DFT results

According to r²SCAN+SOC, V2Rh3 (Immm, no. 71) has a unit cell volume of 135.4 Å³ and a number of atoms in the cell of 10.

At the DFT (r2SCAN) level, Cu3O (P-31m, no. 162) shows a unit cell volume of 85.70 Å³ and a number of formula units Z of 2.

According to r²SCAN+D3(BJ), Sr2CuZn (R3m, no. 160) has a unit cell volume (hexagonal axes, Z = 3) of 383.1 Å³.

According to MACE-MPA-0 (machine-learned potential), CoSbO4 (I-4m2, no. 119) has a unit cell volume of 151.5 Å³ and a number of atoms in the cell of 12.